First-principles data

Compound & Space group & Theory & Remark & VRH Young's modulus [GPa] \\
\hline
Cr$_{2}$Ga & I4/mmm, no. 139 & DFT (r2SCAN) & doubtful: the cells may be in different spin or electronic states, so their differences needn't come from the stated change & 284.0 \\